First-principles data

| formula | symmetry | method | result |
|---|---|---|---|
| MoCrC$_2$Te$_2$ | No. 10 | PBEsol | cell volume (6 atoms) 97.02 Å³; volume per atom 16.17 Å³ |
| Pb$_3$GeTe$_3$S | No. 160 | r2SCAN+rVV10 | volume of the unit cell (hexagonal axes) 771.4 Å³; number of formula units Z 3 |